DFT results

We ran r²SCAN on Fe3CoP4 [Pm] and found that its elastic constant C11 is 387 GPa, its elastic constant C12 is 98.8 GPa, its elastic constant C13 is 95.8 GPa, its elastic constant C22 is 294 GPa, its elastic constant C23 is 116 GPa and its elastic constant C33 is 388 GPa.
We ran r²SCAN on Na2S2O8 [P-1] and found that its elastic constant C44 is 22.5 GPa, its elastic constant C55 is 23.2 GPa, its elastic constant C66 is 21.3 GPa, its elastic constant C14 is 2.1 GPa, its elastic constant C15 is -3.4 GPa and its elastic constant C16 is 3.5 GPa.
We ran r²SCAN on SrAu3Al2 [Pnma, #62] and found that its elastic constant C44 is 31.3 GPa, its elastic constant C55 is 23.4 GPa and its elastic constant C66 is 35.4 GPa.
When PdAg4Au [C2/m, #12] is calculated with r²SCAN, the elastic constant C44 is 50.7 GPa, the elastic constant C55 is 30.4 GPa, the elastic constant C66 is 50.7 GPa, the elastic constant C15 is 16.1 GPa, the elastic constant C25 is -1.2 GPa and the elastic constant C35 is -17.4 GPa.